Computed values

crystal  space group  method  remark  result
GaMoO3  R-3, #148  HSE  -  total spin moment per formula unit 0.00 μB
KNaB2Te2O10  C2  r²SCAN  -  magnetic moment per formula unit 0.00 μB
BaSrSi2O6  P21, #4  r²SCAN  -  magnetic moment 0.00 μB per formula unit
KZnSiO2(BO3)  P212121  r²SCAN  -  net moment 0.00 μB/formula unit
Y5Zn2Te2  Cmcm  r²SCAN+rVV10  -  net moment 0.73 μB/formula unit
Co2Cu5  R-3m, #166  DFT-LDA  another spin order may be lower  total spin moment 3.07 μB per formula unit
yttrium fluorosulfide  P63/mmc, #194  r²SCAN  -  net magnetic moment 0.00 μB/formula unit
super-Cmcm indium antimonide  -  r²SCAN+rVV10  -  net magnetic moment 0.00 μB per formula unit
niobium dioxyfluoride  P4/mmm, #123  r²SCAN+rVV10  -  total magnetization per formula unit 0.00 μ_B
Cs2HgOBr2  C2/m, #12  r²SCAN+rVV10  -  total spin moment 0.00 μB/formula unit
YAg5  P6/mmm, #191  r²SCAN  -  magnetic moment 0.00 μB per formula unit
wakefieldite (cerium vanadate)  -  GGA-PBEsol  -  magnetic moment 1.00 μB per formula unit
MgPdBi2  P-3m1, #164  r²SCAN+rVV10  -  net moment 0.00 μB/formula unit
iron vanadate  F222, #22  r²SCAN+rVV10  -  magnetic moment 0.00 μB per formula unit
manganese ditelluride  Pa-3, #205  GGA-PBEsol  other calculations of this phase find no net moment  net magnetic moment 3.20 μB/formula unit
CsRbS  P63/mmc  r²SCAN  -  total magnetic moment 0.00 μB/formula unit
LaMn2Si2B  P4/mmm, #123  r²SCAN  -  magnetic moment 5.38 μB per formula unit
MAX-phase V2GaN  -  r²SCAN  -  total spin moment per formula unit 0.00 μB
Mn2Fe5Co  P4mm, #99  MGGAC  another spin order may be lower  total magnetic moment 17.36 μB per formula unit
CaSnO2(OH)2  P21/c, #14  r²SCAN+rVV10  -  total spin moment 0.00 μB per formula unit
Mn2FeNi  P4/mmm, #123  r²SCAN  -  net magnetic moment 11.0 μB/formula unit
Cu6ScO8I  Fm-3m, #225  r²SCAN  -  net moment per formula unit 4.0 μB
K2PdBr3Cl  Amm2, #38  r²SCAN+rVV10  -  net moment per formula unit 0.00 μB
KSm2Sb3Se8  Pnma, #62  r²SCAN+rVV10  4f moments left out  net moment per formula unit 0.00 μB